Cd4SSe3 (space group P3m1) by r²SCAN+rVV10 -> unit cell volume (8 atoms) 221.8 Å³, volume per atom 27.73 Å³
LaInS2 (space group Pmma) by r²SCAN+SOC -> unit cell volume (8 atoms) 203.9 Å³
Ti3VC4 (space group Pm-3m) by PET-OMAD-S (machine-learned potential) -> unit cell volume 76.74 Å³, number of formula units Z 1
Ti3N4 (space group C2/m) by r2SCAN -> unit cell volume 149.3 Å³, number of atoms in the cell 14, volume per atom 10.67 Å³
InAl2GaAsP3 (space group Pm) by r2SCAN -> unit cell volume 178.3 Å³, number of formula units Z 1
Gd3WO6Cl3 (space group P63/m) by PBE+U -> unit cell volume 395.2 Å³, number of atoms in the cell 26
Rb2ZrTe3O12 (space group R-3m) by r2SCAN -> unit cell volume (hexagonal axes, Z = 3) 823.0 Å³
MgHfP2 (space group R-3m) by HSE06 -> unit cell volume (hexagonal axes, Z = 3) 224.4 Å³, volume per atom 18.70 Å³
BaNb2O6 (space group C2/m) by SOGGA -> unit cell volume (Z = 2) 276.1 Å³
Cu5Co13O24 (space group Cm) by r²SCAN+U -> unit cell volume 778.7 Å³, number of formula units Z 2, volume per atom 9.270 Å³
BaCuTe2 (space group P4/nmm) by PET-MAD-S 1.6 (machine-learned potential) -> unit cell volume 246.4 Å³, number of formula units Z 2
V6W6Fe (space group R-3m) by PBE -> unit cell volume (hexagonal axes) 564.7 Å³, number of formula units Z 3
zinc-blende BP (space group F-43m) by PBEsol -> unit cell volume (8 atoms) 92.38 Å³
HfWO5 (space group Pm) by PBE -> unit cell volume (Z = 1) 96.77 Å³
In2PoS4 (space group I4/m) by r²SCAN+rVV10 -> unit cell volume (14 atoms) 368.9 Å³
NaAc3CdO6 (space group R-3c) by r2SCAN -> unit cell volume (hexagonal axes, Z = 6) 1061 Å³, volume per atom 16.07 Å³
SiC2H4F4 (space group P-1) by r²SCAN+rVV10 -> unit cell volume (22 atoms) 239.4 Å³
Pd3Co2In2 (space group C2/m) by BEEF-vdW -> unit cell volume 224.6 Å³, number of atoms in the cell 14
CsZn3PI4 (space group P3m1) by r²SCAN+rVV10 -> unit cell volume 919.6 Å³, number of formula units Z 3, volume per atom 34.06 Å³
HfSiO4 (space group P63mc) by PBE -> unit cell volume 280.2 Å³, number of atoms in the cell 12, volume per atom 23.35 Å³
Mg2ScZn6 (space group P6/mmm) by r²SCAN+D3(BJ)-ATM -> unit cell volume 147.6 Å³, number of formula units Z 1
MgScAlSe4 (space group Pnma) by r2SCAN -> unit cell volume 672.3 Å³, number of atoms in the cell 28, volume per atom 24.01 Å³
Si3C (space group P-4m2) by GFN1-xTB (tight binding) -> unit cell volume (Z = 1) 64.14 Å³
rock-salt VC by SevenNet-l3i5 (machine-learned potential) -> unit cell volume 72.06 Å³, number of atoms in the cell 8